Q: What does r2SCAN+D4 give for triclinic Si2H5Cl3 [P-1]?
A: The unit cell volume (Z = 2) is 365.6 Å³.

Q: What does r2SCAN+U give for wolframite-type manganese molybdate [P2/c]?
A: The unit cell volume is 137.3 Å³, the number of formula units Z is 2 and the volume per atom is 11.44 Å³.

Q: What does PBE+U give for orthorhombic Gd3PtAu2In [Pnma]?
A: The cell volume is 669.8 Å³ and the number of formula units Z is 4.

Task: estimate the PBEsol+D3(BJ) result for SnSiGe2 [Pmc21].
Answer: volume of the conventional unit cell 193.2 Å³ and number of formula units Z 2

Q: What does DFT-r2SCAN give for orthorhombic Ti4Co2Ge5 [Ibam]?
A: The unit cell volume is 639.3 Å³, the number of formula units Z is 4 and the volume per atom is 14.53 Å³.

Q: What does rigid-ion Morse (force field) give for orthorhombic ordered Mg0.5Zn0.5O [Pmc2_1]?
A: The unit cell volume (8 atoms) is 94.79 Å³.

Task: estimate the HSE06+D3 result for trigonal TeAsI [P3m1].
Answer: volume of the conventional unit cell (Z = 1) 94.87 Å³

Task: estimate the DFT-PBEsol result for rhombohedral Co2Ag2Cu [R3m].
Answer: unit-cell volume (hexagonal axes, 15 atoms) 199.3 Å³ and volume per atom 13.29 Å³

Q: What does HSE06+D3 give for Hf2Sn2Se5S [Pmn21]?
A: The unit cell volume is 493.6 Å³ and the number of atoms in the cell is 20.

Q: What does GFN1-xTB (tight binding) give for tetragonal Si2GeC [P-4m2]?
A: The conventional cell volume is 65.24 Å³ and the number of atoms in the cell is 4.

Task: estimate the rVV10 result for tetragonal Pb2SSe [P4/nmm].
Answer: cell volume 231.4 Å³, number of formula units Z 2 and volume per atom 28.92 Å³

Task: estimate the DFT-r2SCAN result for tetragonal ZrTi4Ni [P4/mmm].
Answer: unit-cell volume (Z = 1) 101.3 Å³

Q: What does PBE+U give for tetragonal copper cobalt tin sulfide [I-42m]?
A: The cell volume (Z = 2) is 322.4 Å³ and the volume per atom is 20.15 Å³.

Q: What does DFT-PBEsol give for cubic BaMgHfTiO6 [F-43m]?
A: The volume of the unit cell (40 atoms) is 514.7 Å³.

Q: What does PET-OMat-S+D3(BJ) (machine-learned potential) give for rhombohedral ordered In0.125Ga0.875P [R3m]?
A: The volume of the unit cell (hexagonal axes, 48 atoms) is 999.4 Å³.

Q: What does vdW-DF3-opt1 give for Sc5N4 [R-3m]?
A: The volume of the unit cell (hexagonal axes, 27 atoms) is 342.5 Å³.